DFT results

When Ag2GaBSe4 (space group I-4) is calculated with HSEsol, the magnetic moment is 0.00 μB/formula unit.

We ran r2SCAN+rVV10 on YC2O4Cl3 (space group C2/m) and found that its magnetic moment is 0.00 μB/formula unit.

When KZr2N3 (space group I4/mmm) is calculated with r2SCANh, the magnetic moment is 0.00 μB/formula unit.

We ran DFT-PBEsol on Mn2CoPtNi12 (space group I4/mmm) (remark: another spin order may be lower) and found that its magnetic moment is 15.44 μB/formula unit.

When LaFeSe3 (space group Pm-3m) is calculated with DFT-PBE (remark: another spin order may be lower), the magnetic moment is 2.99 μB/formula unit.

When Zn16AsSe15 (space group Cm) is calculated with r2SCANh, the magnetic moment is 0.00 μB/formula unit.

When ScInSe3 (space group Cmc2_1) is calculated with HSE06+D3, the magnetic moment is 0.00 μB/formula unit.

We ran DFT-PBEsol on VMnCo4Ga2 (space group R-3m) (remark: other calculations of this phase find no net moment) and found that its magnetic moment is 5.92 μB/formula unit.